Calculations on Ta2W2Ti in C2/m with DFT (PBEsol) yield a frequency of the lowest Γ-point optical mode (negative values denote imaginary frequencies) of 99.05 cm^-1. Calculations on Ca₆RhPd₅ in Cmmm, No. 65 with DFT (r2SCAN) yield a Ca 3d partial density of states at the Fermi level per eV per Ca atom of 0.24, a Rh 4d partial density of states at the Fermi level per eV per Rh atom of 0.43 and a Pd 4d partial density of states at the Fermi level per eV per Pd atom of 0.14. With hybrid DFT (HSE06), we obtain for Bi₇Ta₃O₁₈ in P1, No. 1 a theoretical band gap Eg of 3.65 eV. With r²SCAN with HSE06 band edges, we obtain for Mg replacing Sc (Mg(Sc)) in Sr₂ScSbO₆ in P2₁/c, No. 14 (at the chemical potential limit most favorable to the defect) an E_form at the VBM (q = +1) of 0.65 eV and an E_form at the VBM (q = -1) of 1.71 eV. Calculations on NiP in Cmcm with DFT (PBEsol) yield a formation energy from the elements of -0.48 eV/atom. With DFT (r2SCAN), we obtain for Ti₂FeNiIr₂In₂ in P-4m2, No. 115 (remark: metallic, and in good metals electrons carry most of the heat) a Pugh's ductility index (B/G) of 4.09, a longitudinal elastic wave velocity (vl) of 4.61 km s⁻¹, a vt of 1.98 km s⁻¹, a mean acoustic wave velocity of 2.24 km s⁻¹, a T_Debye of 269 K and an amorphous limit of the lattice thermal conductivity of 0.78 W/(m·K). Calculations on a complex of the N self-interstitial and O replacing N (Nᵢ–O(N)) in wurtzite aluminium nitride with PBE0 (remark: O_N–N_i(+3) is lower with its parts further apart; the host may rearrange around O_N–N_i(+3); O_N–N_i(+2) is lower with its parts further apart; the host may rearrange around O_N–N_i(+2)) yield a trap level Et − Ev (3+/2+) of 0.50 eV. Calculations on GaGeO₃ in P-31m, No. 162 with DFT (PBEsol) yield an elastic constant C13 of 68.11 GPa, an elastic constant C33 of 174.6 GPa, an elastic constant C44 of 38.33 GPa, a Poisson's ratio (Hill) of 0.300, a vL (polycrystal) of 6.341 km s⁻¹ and a transverse elastic wave velocity in the polycrystal of 3.386 km s⁻¹. With r²SCAN + SOC, we obtain for electrons in K3AuSe2 in R-3c a 600 K Seebeck coefficient when doped to 1e+18 carriers per cubic centimeter of -509 μV K⁻¹, a 600 K Seebeck coefficient when doped to 1e+19 carriers per cubic centimeter of -313 μV K⁻¹ and a 600 K Seebeck coefficient when doped to 1e+20 carriers per cubic centimeter of -135 μV K⁻¹. With DFT (r2SCAN), we obtain for La₂Pd₄SnSi₃ in P-4m2, No. 115 (remark: metallic, and in good metals electrons carry most of the heat) a Pugh's ductility index (B/G) of 2.81, a longitudinal elastic wave velocity (vl) of 4.79 km s⁻¹, a vt of 2.35 km s⁻¹, a mean acoustic wave velocity of 2.64 km s⁻¹, a T_Debye of 292 K and an amorphous limit of the lattice thermal conductivity of 0.73 W/(m·K). Calculations on N vacancy in Ti3O3N2 in Cm (site 2a at 0.82 0 0.06) with r²SCAN with HSE06 band edges (remark: further charges may be stable) yield a trap level Et − Ev (3+/2+) of 2.86 eV and a trap depth Ec − Et (3+/2+) of 0.12 eV. With DFT (r2SCAN), we obtain for thiospinel CuZr₂S₄ a formation energy from the elements of -1.55 eV/atom. Calculations on MnNi₃(100) in I4/mmm, No. 139 (7.0 Å thin film) with BEEF-vdW (remark: not the ground state) yield a D(E) averaged from about 0.2 eV below to about 0.2 eV above EF of 1.191 states/eV per atom, a spin polarisation near the Fermi level of -45.43 % and a max. atomic spin moment ms of 3.813 μ_B. With DFT (r2SCAN), we obtain for MgRhGa in P-62m, No. 189 an unsigned quadrupole coupling constant (QCC) of Ga of 12.3 MHz and a highest-frequency Ga NQR line of 6.46 MHz. Calculations on electron carriers in Ag₂ZnO₄ in I4₁/a, No. 88 with r²SCAN + SOC (remark: The undoped crystal's own electrons and holes change the coefficient by 10 μV/K or more up to 10¹⁹ per cm³ at 900 K, and the second set's often at heavier doping and lower temperature too. Those values hang on the gap, and on giving electrons and holes the same relaxation time. r2SCAN usually makes a gap too narrow. HSE06 gives these bands a gap of 2.18 eV) yield a peak relaxation-time-normalized power factor at room temperature of 24 ×10¹⁰ W/(m K² s), a peak relaxation-time-normalized power factor at 600 K of 32 ×10¹⁰ W/(m K² s) and a peak relaxation-time-normalized power factor at 900 K of 33 ×10¹⁰ W/(m K² s). Calculations on β-beryllium monoxide (-1% [110] uniaxial strain) with MS0 yield a theoretical band gap Eg of 8.26 eV. As measured, unstrained BeO (P63mc) has a band gap of 10.6 eV. Calculations on BaSr2InO in P4/mmm with r²SCAN+rVV10 yield a number of 5p electrons per barium atom in filled states of 5.9, a centroid of the occupied Ba 5p PDOS (EF = 0) of -13.68 eV, a number of 5s electrons per indium atom in filled states of 1.6, a centroid of the occupied In 5s PDOS (EF = 0) of -4.88 eV, a number of 5p electrons per indium atom in filled states of 3.4 and a centroid of the occupied In 5p PDOS (EF = 0) of -0.74 eV. With r²SCAN+rVV10, we obtain for Sr₃Fe₂O₅Br₂ in bilayer form a work of separation W_sep of 0.32 J/m^2, an interfacial shear stiffness of 31.8 GPa/nm and a vertical separation Δz from the lower layer's top atom to the upper layer's bottom atom of 2.567 Å. Calculations on holes in ZnInPS in R3m with HSE06 + SOC yield a 600 K Seebeck coefficient when doped to 1e+18 carriers per cubic centimeter of 586 μV K⁻¹, a 600 K Seebeck coefficient when doped to 1e+19 carriers per cubic centimeter of 391 μV K⁻¹, a 600 K Seebeck coefficient when doped to 1e+20 carriers per cubic centimeter of 213 μV K⁻¹ and a 600 K Seebeck coefficient when doped to 1e+21 carriers per cubic centimeter of 71 μV K⁻¹. With r²SCAN with HSE06 band edges, we obtain for a Ba₃Tl gate on HfO₂ (remark: a learned potential made the glass; doubtful) a Schottky barrier to the valence band of 4.572 eV. With r²SCAN+rVV10, we obtain for BaLuGaO2Se2 in P21/c a magnetization M of 0.00 μB per atom. Calculations on Co4B3 in C2/c with DFT (r2SCAN) yield a D_calc of 7.72 g/cc, a formation energy ΔEcp relative to the most competing phases of 76 meV atom⁻¹, a cohesive energy per atom of 5.52 eV/atom and a DOS(EF) of 0.23 per eV per atom. Calculations on PdIn₆Sb₂ in P-62m, No. 189 with r²SCAN+rVV10 yield an imaginary part of the interband dielectric function at 3 eV of 12 and an imaginary part of the interband dielectric function at 5 eV of 3.6. Calculations on MnH₂Se₂O₈ in P2₁/c, No. 14 with r²SCAN+U shifted to the HSE06 gap yield a direct absorption onset at α = 1 μm⁻¹ of 4.49 eV, a theoretical absorption onset relative to the band gap of 0.57 eV, a direct absorption onset at α = 10 μm⁻¹ of 5.16 eV, an absorption coefficient at 589 nm from direct transitions of 0.00 per μm and a theoretical maximum power conversion efficiency of a 0.5 μm thick solar cell from direct absorption of 0.0 %.